crystal & symmetry & functional & result \\
\hline
tetragonal Zr$_{2}$AuIn$_{2}$ & P4/m, No. 83 & r²SCAN & unit cell volume (Z = 2) 210.6 Å³ \\
trigonal ZrMnNi$_{2}$Ga$_{2}$ & P$\bar{3}$m1, No. 164 & r²SCAN & unit cell volume (12 atoms) 178.0 Å³ \\
monoclinic dilithium tungstate (Li$_{2}$WO$_{4}$) & C2/c, No. 15 & r²SCAN & unit-cell volume (28 atoms) 393.7 Å³ \\
RbSbTe2 & R-3m & PET-OMat-S (machine-learned potential) & volume of the conventional unit cell (hexagonal axes) 461.2 Å³; number of formula units Z 3 \\